According to PW91, baddeleyite-type HfO2 has a unit cell volume of 140.0 Å³ and a number of atoms in the cell of 12.
According to MACE-MPA-0 (machine-learned potential), AlGaN2 (Cmmm) has a unit cell volume (16 atoms) of 186.4 Å³.
At the hybrid DFT (HSE06) level, CaAg2Au3 (R3m) shows a unit cell volume (hexagonal axes, 18 atoms) of 362.8 Å³.
According to MS-B86bl, infinite-layer SrCuO2 (P4/mmm) has a cell volume V (Z = 1) of 54.68 Å³.
At the r2SCAN+rVV10 level, orthorhombic ZnAl2SnO6 (Pna2_1) shows a volume of the unit cell (Z = 4) of 413.6 Å³.
According to SevenNet-0+D3(BJ) (machine-learned potential), orthorhombic BiSbS2I2 (Pmn2_1) has a unit cell volume (12 atoms) of 353.4 Å³.
According to r2SCAN+D4, triclinic Ag4C2S5O (P1) has a unit cell volume of 232.9 Å³ and a number of atoms in the cell of 12.
At the PET-OMAD-S (machine-learned potential) level, cubic Au (Fm-3m) shows a unit cell volume of 67.75 Å³, a number of atoms in the cell of 4 and a volume per atom of 16.94 Å³.
According to DFT (LDA), Al4As2PSb (Pm) has a conventional cell volume of 185.0 Å³ and a number of atoms in the cell of 8.
At the hybrid DFT (HSE06) level, BiSbClF7 (P-1) shows a volume of the unit cell (20 atoms) of 348.0 Å³ and a volume per atom of 17.40 Å³.
At the MACE-MPA-0 (machine-learned potential) level, Zr3TiVN5 (Imm2) (remark: not the ground state) shows a unit cell volume of 224.1 Å³ and a number of formula units Z of 2.
According to PET-MAD-S 1.6 (machine-learned potential), Al2PAs (R3m) has a conventional cell volume (hexagonal axes) of 260.4 Å³, a number of formula units Z of 3 and a volume per atom of 21.70 Å³.
At the DFT (LDA) level, cubic VO2 (Fm-3m) shows a unit cell volume of 100.8 Å³, a number of atoms in the cell of 12 and a volume per atom of 8.399 Å³.
According to DFT (r2SCAN), monoclinic KAl3Si3O10(OH)2 (Cc) has a conventional cell volume (Z = 4) of 937.4 Å³.
At the DFT (r2SCAN) level, NaNpMo2O8 (I-4) shows a unit cell volume of 319.2 Å³ and a number of atoms in the cell of 24.
According to DFT-PBE, BaTaSe3 (P63/mmc) has a unit cell volume of 268.1 Å³ and a number of atoms in the cell of 10.
At the r2SCAN+rVV10 level, Ca2LaNi5 (P-3m1) shows a volume of the unit cell (16 atoms) of 333.0 Å³.
At the GFN1-xTB (tight binding) level, cubic ScGa3N4 (Pm-3m) shows a unit cell volume of 78.19 Å³ and a number of formula units Z of 1.
According to DFT-PBE, tetragonal BaMg2Ge2 (I4/mmm) has a unit cell volume of 252.1 Å³, a number of atoms in the cell of 10 and a volume per atom of 25.21 Å³.
At the DFT (r2SCAN) level, Ta2MnRh (P4/mmm) shows a volume of the conventional unit cell (4 atoms) of 63.08 Å³.
According to DFT (r2SCAN), orthorhombic NbAl (Cmmm) has a unit cell volume of 66.58 Å³ and a number of formula units Z of 2.
According to DFT (r2SCAN), tetragonal ScAg2 (I4/mmm) has a conventional cell volume of 111.3 Å³ and a number of formula units Z of 2.
According to DFT-PBEsol, orthorhombic ThAlPt2 (Cmcm) has a unit cell volume (Z = 4) of 315.8 Å³.
According to r2SCAN+rVV10, SrNiGe3 (I4mm) has a conventional cell volume of 187.5 Å³ and a number of formula units Z of 2.